Computed values

tungsten disilicide (WSi2) [Fddd, orthorhombic]
functional: AM05
cell volume: 318.8 Å³
number of formula units Z: 8

Ca3InTe4 [P4/nmm, tetragonal]
functional: r2SCAN
cell volume: 513.3 Å³
number of formula units Z: 2

rock-salt tantalum monocarbide [Fm-3m, cubic]
functional: PBEsol
cell volume: 87.73 Å³
number of formula units Z: 4
volume per atom: 10.97 Å³

lithium metatitanate (Li2TiO3) [P3_112, trigonal]
functional: r2SCAN
cell volume: 152.8 Å³
number of formula units Z: 3

Co2NiPt4Cu2 [P-3m1, trigonal]
functional: r2SCAN
cell volume (Z = 1): 119.6 Å³
volume per atom: 13.29 Å³

CrNb3S6 [P6_322, hexagonal]
functional: r2SCAN
cell volume: 354.0 Å³
number of formula units Z: 2
volume per atom: 17.70 Å³

boron nitride (BN) [Fmm2, orthorhombic]
functional: rev-vdW-DF2
cell volume (Z = 4): 71.58 Å³

LiBa4AgC2O10 [I-42m, tetragonal]
functional: r2SCAN
cell volume: 522.0 Å³
number of atoms in the cell: 36

Zn2SO [P-4m2, tetragonal]
functional: PBEsol+D3
cell volume: 59.81 Å³
number of atoms in the cell: 4

BeCdSn2As4 [I-4, tetragonal]
functional: r²SCAN+rVV10+SOC
cell volume (16 atoms): 396.9 Å³
volume per atom: 24.80 Å³

B2 iron monoaluminide
functional: CHGNet 0.3.0 (machine-learned potential)
cell volume: 23.65 Å³
number of atoms in the cell: 2
volume per atom: 11.82 Å³

CsLi2Bi [R-3m, rhombohedral]
functional: r2SCAN
cell volume (hexagonal axes): 412.2 Å³
number of formula units Z: 3